Calculated properties

DFT (r2SCAN) gives Rb4Au2O [I4/mmm] a magnetic moment per formula unit of 0.00 μB.
r2SCANh predicts that orthorhombic CePt [Cmcm] has a magnetic moment of 1.19 μB/formula unit.
r2SCAN+rVV10 predicts that tetragonal Co₂VGe₂ [I4/mmm] (remark: another spin order may be lower) has a magnetic moment per formula unit of 3.02 μB.
DFT (r2SCAN) gives monoclinic Mg₁₅SnNb₃₂O₉₆ [C2] a total spin moment per formula unit of 0.00 μB.